- Zn3Be2S4Se (I-4m2, No. 119): DFT-PBEsol formation energy from the elements -0.85 eV/atom
- LaSc2Pd3 (P4/mmm, No. 123): DFT-r2SCAN lanthanum electric field gradient (Vzz) -20.3 ×10²¹ V/m², La quadrupolar asymmetry parameter ηQ 0.00, La quadrupolar coupling constant CQ (absolute value) 101 MHz, frequency of the uppermost La NQR line 21.6 MHz, scandium electric field gradient (Vzz) 1.60 ×10²¹ V/m², Sc quadrupolar asymmetry parameter ηQ 0.00
- BaZrO3 (R-3c, No. 167), Al substituting for Zr: r2SCAN with HSE06 band edges (-/0) acceptor level above the valence band 0.94 eV, (-/0) acceptor level below the conduction band 3.77 eV
- Rb2LaNb2O7 (Cmcm): DFT-r2SCAN absorptive part of the interband relative permittivity at 0.5 eV 0.08, absorptive part of the interband relative permittivity at 0.75 eV 0.78, absorptive part of the interband relative permittivity at 1 eV 0.93, absorptive part of the interband relative permittivity at 1.25 eV 0.75, absorptive part of the interband relative permittivity at 1.5 eV 0.65, absorptive part of the interband relative permittivity at 2 eV 0.41